Formula & Space group & Functional & Result \\
\hline
Ir$_{2}$Mg$_{2}$B & Immm & DFT (r2SCAN) & energy released on reaction with solid magnesium 0.08 eV per Mg atom; relative mass increase Δm/m$_{0}$ for the first Mg uptake step 42.2 % \\
SrRuSi3 & I4mm & DFT (r2SCAN) & imaginary dielectric function ε$_{2}$ (interband only) at 3 eV 9.7; imaginary dielectric function ε$_{2}$ (interband only) at 5 eV 8.0 \\